Calculated properties

Calculations on YMgZn3 in Cmcm with r2SCAN yield an elastic constant (C11) of 79.1 GPa, an elastic constant (C12) of 40.4 GPa, an elastic constant (C13) of 45.6 GPa, an elastic constant (C22) of 150 GPa, an elastic constant (C23) of 29.1 GPa and an elastic constant (C33) of 146 GPa.
With r2SCAN, we obtain for LaNi2Al3 in Cmcm a phonon energy below which half of the resistivity at 77 K lies of 12 meV.
Calculations on Rb2Ag2PaSe4 in C2/m with r2SCAN+rVV10 yield a band centre from the valence band top (filled shells, Pa 5f) of -0.93 eV, an electrons per atom (filled shells, Se 4p) of 4.8 and a band centre from the valence band top (filled shells, Se 4p) of -3.13 eV.
Calculations on KTiCl3 in P1 with r2SCAN+U+rVV10 yield a log moment slope with log volume of 0.11 and a hydrostatic bulk modulus of 16.5 GPa.
Calculations on trigonal YSb4Te7 in P-3m1 with r2SCAN+rVV10 yield a states at the Fermi level per eV per atom of its element (Y 4d) of 0.68, a states at the Fermi level per eV per atom of its element (Sb 5s) of 0.012, a states at the Fermi level per eV per atom of its element (Sb 5p) of 0.55, a states at the Fermi level per eV per atom of its element (Te 5s) of 0.035 and a states at the Fermi level per eV per atom of its element (Te 5p) of 0.13.
With r2SCAN, we obtain for Sr2Cu3AgGa4 in P-4m2 a width of hyperbolic range of 0.00 eV and a mean interband ε2 from 800 to 2500 nm of 34.
With r2SCAN+U, we obtain for rhombohedral VAl4MgO8 in R3m an energy above hull of 70 meV/atom and a density of 3.85 g/cm³.
With HSE06 with spin–orbit coupling, we obtain for electrons as charge carriers in NZP-type SrTi4P6O24 (remark: The electrons are so heavy that they may hop rather than move in bands, which the calculation assumes) a Seebeck coefficient at 900 K (doping 1e+18 per cm³) of -884 μV/K, a Seebeck coefficient at 900 K (doping 1e+19 per cm³) of -686 μV/K, a Seebeck coefficient at 900 K (doping 1e+20 per cm³) of -488 μV/K and a Seebeck coefficient at 900 K (doping 1e+21 per cm³) of -289 μV/K.
With vdW-DF-cx, we obtain for cubic CuAuSr2 in Fm-3m a bulk modulus of 44 GPa.
With r2SCAN+D3(BJ), we obtain for monoclinic Nb2PtSe6 in C2/m (ε_biax = -0.8% in the (010) plane) a volume of 22 Å³/atom.
With r2SCAN, we obtain for monoclinic RhCaF5 in C2/c a density of 3.82 g/cm³.
With r2SCAN+rVV10, we obtain for C9H12ClN in P-1 an elastic constant (C11) of 22.6 GPa, an elastic constant (C12) of 10.3 GPa, an elastic constant (C13) of 6.5 GPa, an elastic constant (C22) of 16.9 GPa, an elastic constant (C23) of 6.7 GPa and an elastic constant (C33) of 29.2 GPa.